Calculated properties

Within r²SCAN, Nb2FeMn (Fm-3m) is found to have a volume of the conventional unit cell of 230.4 Å³, a number of formula units Z of 4 and a volume per atom of 14.40 Å³.
Within r²SCAN+rVV10, 1T-ZrSe2 (P-3m1) is found to have a cell volume V (3 atoms) of 76.86 Å³.
CdPt5Pd2 (I4/mmm) was studied in HISS, where its cell volume (Z = 2) equals 245.2 Å³.
Within r²SCAN, Mn2Al13 (P-1) is found to have a unit cell volume of 233.7 Å³ and a number of atoms in the cell of 15.
Within PBEsol, CsNaO2Cl (Cm) is found to have a conventional cell volume (10 atoms) of 225.3 Å³ and a volume per atom of 22.53 Å³.
Within r²SCAN, GeAs (P-3m1) is found to have a unit-cell volume of 179.2 Å³ and a number of formula units Z of 4.
Within r²SCAN, InAlGaP2Sb (Cm) is found to have a cell volume of 598.3 Å³ and a number of atoms in the cell of 24.
wurtzite InP (P63mc) was studied in PBE, where its cell volume (4 atoms) equals 105.7 Å³.
NaYMnWO6 (P2_1) was studied in r²SCAN+U, where its volume of the unit cell equals 237.8 Å³ and its number of formula units Z equals 2.
Within PBEsol, Ce4H(NH2)3N4 (P1) is found to have a volume of the conventional unit cell of 192.4 Å³ and a number of formula units Z of 1.
Within r²SCAN, Pd4BBi (C2/c) is found to have a unit cell volume (Z = 4) of 377.5 Å³.
Within LDA, K3Cl2I (P-6m2) is found to have a unit cell volume (Z = 1) of 191.0 Å³.
CuBiSCl2 (Cmcm) was studied in PBE+D3(BJ), where its cell volume equals 424.8 Å³, its number of atoms in the cell equals 20 and its volume per atom equals 21.24 Å³.
Within r²SCAN, MnFeAl2 (Pmm2) is found to have a unit-cell volume (Z = 1) of 53.36 Å³.
Zn4V2O9 (P21) was studied in r²SCAN, where its cell volume V equals 721.8 Å³, its number of formula units Z equals 4 and its volume per atom equals 12.03 Å³.
In5Ga3Te4Se4 (P3m1) was studied in MACE-MPA-0+D3(BJ) (machine-learned potential), where its unit-cell volume equals 488.4 Å³ and its number of atoms in the cell equals 16.
Within rev-vdW-DF2, WMo3Te3S2Se3 (Pm) is found to have a cell volume of 260.0 Å³, a number of formula units Z of 1 and a volume per atom of 21.67 Å³.
Within PBEsol, KMgIrCl6 (P312) is found to have a unit cell volume (9 atoms) of 236.5 Å³ and a volume per atom of 26.27 Å³.
Within r²SCAN+rVV10, Hf3Ir5B2 (P4/mbm) is found to have a volume of the unit cell of 285.6 Å³ and a number of atoms in the cell of 20.
TiAu3Zn2 (P4/mmm) was studied in r²SCAN+D3(BJ)-ATM, where its volume of the unit cell (6 atoms) equals 95.70 Å³.
Within PBE, Li2(N3)Cl (Ibam) is found to have a unit cell volume (24 atoms) of 391.4 Å³ and a volume per atom of 16.31 Å³.
Within PBE, La2CoSnO6 (Fm-3m) is found to have a unit cell volume of 522.5 Å³, a number of formula units Z of 4 and a volume per atom of 13.06 Å³.
rock-salt YN was studied in r²SCAN, where its conventional cell volume equals 117.4 Å³, its number of formula units Z equals 4 and its volume per atom equals 14.68 Å³.
L10 CoPt (P4/mmm) was studied in PBEsol, where its unit cell volume (Z = 1) equals 25.85 Å³.